Computed values

(10-10)-oriented Th2MnAl3 surface (space group P63/mmc)
functional: r2SCAN
E_vac − EF: 3.21 eV